Simulation summary

When YAsTe in No. 62 is calculated with HSE06 + spin-orbit coupling, the undoped Seebeck coefficient (600 K) is -24 μV/K and the undoped Seebeck coefficient (900 K) is -42 μV/K.

When La2Fe2O7 in Fd-3m is calculated with r2SCAN+U, the colour CIELAB (L*) is 51, the colour CIELAB (a*) is -1, the colour CIELAB (b*) is -13 and the colour CIELAB (C*) is 13.

When Zn$_{2}$Au$_{8}$Sc in No. 12 is calculated with r2SCAN, the mean Bader charge (Sc) is 1.72 e, the mean Bader charge (Au) is -0.38 e and the mean Bader charge (Zn) is 0.66 e.

We ran BEEF-vdW on IrPb in Cmcm and found that its density of states within about 0.4 eV of the Fermi level is 0.689 states/eV per atom.